## Nb3TiC2N2 [P4/mmm]
r2SCAN meta-GGA results
volume: 10.7 Å³/atom